Calculated properties

Within HSEsol, Cl₅Cs₂OW (I4mm, no. 107) is found to have a conventional cell volume of 518.4 Å³, a number of atoms in the cell of 18 and a volume per atom of 28.80 Å³.